DFT results

LiZn2GaS4 (space group I-42m) by r2SCAN+rVV10 -> ΔHf -1.1 eV per atom
Ba2IrTaO6 (space group Fm-3m) by DFT-HSE06 -> ΔHf -2.5 eV per atom
La12In3Ga (space group P4/mmm) by DFT-r2SCAN -> ΔHf -0.4 eV per atom
MgTaPt2 (space group P4/mmm) by DFT-HSE06 (remark: doubtful: it includes the strain energy of another functional's geometry) -> ΔHf -0.9 eV per atom
dimagnesium silicide (space group P4/nmm) by DFT-r2SCAN -> ΔHf -0.1 eV per atom; vs experimental value: Mg2Si (cubic, Fm-3m): formation enthalpy -63.59 kJ/mol
Hf4C2AsP (space group P-6m2) by DFT-r2SCAN -> ΔHf -1.2 eV per atom
SrPb2SnO (space group P4/mmm) by DFT-r2SCAN -> ΔHf -0.9 eV per atom
NbPd4Al5 (space group P4/mmm) by DFT-r2SCAN -> ΔHf -0.8 eV per atom
K2Pu2Br7 (space group Cmmm) by r2SCAN+rVV10 -> ΔHf -1.9 eV per atom
Ba3Mg7In4 (space group C2/m) by DFT-r2SCAN -> ΔHf -0.3 eV per atom
VFe2B4 (space group Immm) by DFT-r2SCAN -> ΔHf -0.5 eV per atom
Ba2IrC6 (space group Fm-3m) by MACE-MPA-0 (machine-learned potential) -> ΔHf 1.2 eV per atom